We ran r2SCAN meta-GGA on Ca₂CuAl₂ (#71) and found that its plasma energy ħω_p is 4.00 eV, its rms Fermi velocity ⟨v_F²⟩^(1/2) is 5.64 ×10⁵ m/s, its λ × ρ0 is 18.5 ×10⁻¹⁶ Ω m², its ωp,min is 2.77 eV, its ħω_p (max) is 4.55 eV and its product of resistivity and electron mean free path along the most favourable axis is 14.3 ×10⁻¹⁶ Ω m².